Calculated properties

Within r2SCAN meta-GGA, SrCo2GeAs (I4mm) is found to have a net moment per formula unit of 0.00 μB. FeCoPd₄Ni₁₀ (C2/m) was studied in BEEF-vdW (remark: another spin order may be lower), where its total spin moment per formula unit equals 11.7 μB.